PtSn2Zn in P-3m1
functional: DFT-PBE
volume of the conventional unit cell: 87.28 Å³
number of atoms in the cell: 4

Co2B3 in P63/mmc
functional: DFT (LDA)
cell volume: 76.98 Å³
number of atoms in the cell: 10

As2STe2 in R-3m
functional: r2SCAN+rVV10
unit cell volume (hexagonal axes): 385.7 Å³
number of formula units Z: 3
volume per atom: 25.71 Å³

GeO6Si2 in C2
functional: PET-OMAD-S (machine-learned potential)
unit cell volume (18 atoms): 235.7 Å³

GeLa2S5 in Pbam
functional: r2SCAN+rVV10
unit cell volume (16 atoms): 344.8 Å³

Au3Fe2Ir2Pt in Pmmm
functional: DFT-PBEsol
conventional cell volume (8 atoms): 118.6 Å³

In3Pd5 in Cmmm
functional: DFT-r2SCAN
unit cell volume: 267.7 Å³
number of formula units Z: 2

Pb4SnS5 in C2/m
functional: SevenNet-l3i5 (machine-learned potential)
unit cell volume: 533.7 Å³
number of formula units Z: 2

As4Ga3In2Sb in I-4m2
functional: DFT-PBEsol
cell volume: 518.8 Å³
number of formula units Z: 2

AlFeNb in Amm2
functional: DFT-r2SCAN
unit cell volume (24 atoms): 348.5 Å³
volume per atom: 14.52 Å³

OsSc2Zn3 in P4/mmm
functional: vdW-DF3-opt1
cell volume V: 96.87 Å³
number of atoms in the cell: 6
volume per atom: 16.15 Å³

Cr6RuCoN2 in P4/mmm
functional: DFT-PBE
unit cell volume (10 atoms): 108.1 Å³
volume per atom: 10.81 Å³

T′-CuNd2O4
functional: DFT-PBE
unit cell volume: 187.0 Å³
number of atoms in the cell: 14

Ba2TiO4 in I4/mmm
functional: r2SCAN+rVV10
unit-cell volume: 211.8 Å³
number of atoms in the cell: 14
volume per atom: 15.13 Å³

Co3CuS8Sn2 in Imm2
functional: DFT-r2SCAN
unit cell volume (Z = 2): 498.4 Å³

HfNPPb in R3m
functional: PBE+D3(BJ)
conventional cell volume (hexagonal axes, Z = 3): 221.1 Å³